DFT results

AcSBr [R-3m] | DFT-r2SCAN | net magnetic moment per f.u. 0.00 Bohr magnetons
GaAl2N3 [P61] | DFT-r2SCAN | net magnetic moment per f.u. 0.00 Bohr magnetons
VFe6Co5 [Cmmm] | WC (remark: doubtful; another spin order may be lower) | net magnetic moment per f.u. 23.15 Bohr magnetons
WMoO6 [P1] | r²SCAN+U | net magnetic moment per f.u. 0.00 Bohr magnetons
LaCoO2S [Pmm2] | rev-vdW-DF2 | net magnetic moment per f.u. 0.23 Bohr magnetons
LiBH4 [P42/mnm] | rev-vdW-DF2 | net magnetic moment per f.u. 0.00 Bohr magnetons
Ag2ZnGeTeS3 [Cm] | r²SCAN+rVV10 | net magnetic moment per f.u. 0.00 Bohr magnetons
HgCdTeSe [R3m] | DFT-r2SCAN | net magnetic moment per f.u. 0.00 Bohr magnetons